ordered Ga₂SnTe₀.₅S₀.₅ (I-4) by LDA -> average volume per atom 26.1 A^3/atom
GeO (germanous oxide) (Pca2₁), O monovacancy, in the growth that favours it most by r²SCAN+rVV10 with HSE06 band edges (remark: further charges may be stable) -> formation energy E_f of the defect with charge +2 for a Fermi level at the top of the valence band 1.32 eV, formation energy E_f of the defect with charge +1 for a Fermi level at the top of the valence band 1.12 eV, formation energy E_f of the defect with charge 0 for a Fermi level at the top of the valence band 1.42 eV, formation energy E_f of the defect with charge -1 for a Fermi level at the top of the valence band 3.24 eV, formation energy E_f of the defect with charge -2 for a Fermi level at the top of the valence band 4.89 eV
intermetallic Sr₂AuAl₇ (P-4m2) by r²SCAN -> theoretical VBM–CBM gap 0.00 eV
ReSi23O48 (P1) by r²SCAN (remark: the magnetic order is undecided) -> net magnetic moment μ 0.01 μ_B/atom
K₂SnBr₆ (potassium hexabromostannate(IV)) (P4/mnc) by r²SCAN+rVV10 -> density of states effective mass for electrons 0.48 m₀, effective density of states for electrons at room temperature 8.3e+18 cm⁻³, gap to the next-higher conduction band 0.85 eV, effective mass of holes 1.8 m₀, hole DOS mass mdh 3.6 m₀, effective density of states for holes at room temperature 1.7e+20 cm⁻³
ordered Hf₂.₅Ti₀.₅Fe₂Ni (I4/mmm) by AM05 -> near-Fermi-level density of states (DOS, window half-width ≈ 0.4 eV) 0.783 states/eV per atom
BaSrZnN2 (I4mm) by r²SCAN -> root-mean-square displacement of Ba along one axis at 0 K 0.038 Å, root-mean-square displacement of Sr along one axis at 0 K 0.045 Å, root-mean-square displacement of Zn along one axis at 0 K 0.045 Å, root-mean-square displacement of N along one axis at 0 K 0.069 Å
La₃RhPd₂InSn₂ (Amm2) by r²SCAN -> C44 28.5 GPa, C55 41.7 GPa, C66 41.3 GPa
Ga(SO₄)F (C2/c) by r²SCAN shifted to the HSE06 gap -> long-wavelength limit of the optical refractive index n∞ 1.63, optical dielectric constant 2.64, refractive index at 589 nm 1.64, birefringence in the long-wavelength limit 0.017, Δn at 589 nm 0.019, reciprocal dispersive power 82
magnesium calcium oxide Mg₃CaO₄ (Pmmm) by PET-OMAD-S (machine-learned potential) (remark: without LO-TO splitting) -> maximum zone-center phonon frequency (no LO-TO splitting) 577 cm⁻¹
Li₂PaSbO₆ (R-3) by r²SCAN shifted to the HSE06 gap -> no(589 nm) 1.93, n (E ∥ c, λ = 589 nm) 1.99
yttrium magnesium indium sulfide YMgInS₄ (Imma), Tb on the Y site, in the growth that favours it most by r²SCAN with HSE06 band edges -> defect formation energy at mid-gap 0.07 eV
NaMgF3 (Pnma) by r²SCAN -> C11 150 GPa, C12 44.3 GPa, C13 55.6 GPa, C22 148 GPa, C23 39.6 GPa, C33 128 GPa
cesium rhodium chloride Cs₃RhCl₆ (C2/m) by r²SCAN+rVV10 -> me* 1.80 m₀
amorphous Al66La34 oxide by r²SCAN+rVV10 (remark: a learned potential made the glass) -> harmonic heat capacity at 500 K 0.606 J/(g K), harmonic heat capacity at 600 K 0.631 J/(g K)
thallium barium protactinium oxide Tl₃Ba₂PaO₆ (C2/m) by HSE -> theoretical Eg^dir 3.06 eV, theoretical E_gap with SO coupling 2.71 eV, theoretical minimum vertical band gap in the presence of SOC 2.90 eV
intermetallic Mg₁₄CuAl (P-6m2) by r²SCAN -> imaginary part of the interband dielectric function at 0.5 eV 138, imaginary part of the interband dielectric function at 0.75 eV 112, imaginary part of the interband dielectric function at 1 eV 88, imaginary part of the interband dielectric function at 1.25 eV 59, imaginary part of the interband dielectric function at 1.5 eV 35, imaginary part of the interband dielectric function at 2 eV 11
C₁₄H₁₂F₂N₆O₂S (P-1) by r²SCAN+rVV10 -> density of states effective mass for electrons 5.5 m₀, effective density of states for electrons at room temperature 3.2e+20 cm⁻³, gap to the next-higher conduction band 0.15 eV, effective mass of holes 14 m₀, hole DOS mass mdh 7.9 m₀, effective density of states for holes at room temperature 5.6e+20 cm⁻³
amorphous Si91B9 oxynitride with 24% N by r²SCAN with HSE06's shift (remark: a learned potential made the glass) -> theoretical E_Tauc 5.554 eV, refractive index at 633 nm 1.600
intermetallic YTh₃ (C2/m) by r²SCAN -> theoretical VBM–CBM gap 0.00 eV
TaRuSb (110) on a PtO₂ (010) substrate by r²SCAN+rVV10 with HSE06 band edges -> valence band lineup (TaRuSb measured from PtO₂) 0.93 eV, conduction band lineup (TaRuSb measured from PtO₂) 0.06 eV
hafnium niobium nitride Hf₃NbN₄ (R-3m), (11-20) surface, 7.9 Å film by optPBE-vdW -> work function 3.97 eV
olivine-type CaYbInS₄ by r²SCAN+rVV10 -> average QTAIM atomic volume of Ca 13.6 Å^3, average QTAIM atomic volume of Yb 14.4 Å^3, average QTAIM atomic volume of In 19.1 Å^3, average QTAIM atomic volume of S 32.6 Å^3
Cd3Pt4Zn (I4/mmm) by PET-OMAD-S (machine-learned potential) -> lowest optical phonon frequency at Γ (imaginary shown as negative) 68.60 cm⁻¹
La2Zn5Si3 (P4mm) by r²SCAN -> mean ε2 over 800–2500 nm (interband only, no Drude term) 38
CdIn2S4 (Fd-3m), electrons by HSE06+SOC -> maximum PF/τ at 900 K with a Seebeck coefficient of at least 100 μV/K in magnitude 7.9 ×10¹⁰ W/(m K² s)
Fe (110)/Y₃TaO₇ (110) interface by r²SCAN+rVV10 -> minimum atom–atom distance between film and substrate 2.10 Å, dipole potential step across the interface 2.12 eV
melt-quenched amorphous Si₁₂Se₈₈ by r²SCAN+rVV10 (remark: a learned potential made the glass; this method failed its lab check; its conductivities tend to be low) -> kAF (T = 600 K) 0.131 W/m·K
CaCuSbTe3 (P21/m) by r²SCAN+rVV10 -> hole effective mass along the b axis 0.27 m₀, hole effective mass at 8° from the normal to the ab plane 22 m₀, hole eff. mass (8° from a) 45 m₀
Pd9InSn2 (P4/mmm) by SevenNet-0 (machine-learned potential) (remark: without LO-TO splitting) -> maximum zone-center phonon frequency (no LO-TO splitting) 166 cm⁻¹
Sc2S3-type lutetium sesquiselenide, at 600 K by r²SCAN+rVV10 -> lattice thermal conductivity along the a axis within a single 100 nm grain 1.1 W/m·K, intragrain lattice thermal conductivity along b for a grain size of 100 nm 1.1 W/m·K, intragranular κ_lat along the c axis (grain size 100 nm) 1.1 W/m·K
ytterbium cobalt nickel silicide YbCoNiSi₂ (F222) by r²SCAN (remark: doubtful) -> average volume per atom 14.7 A^3/atom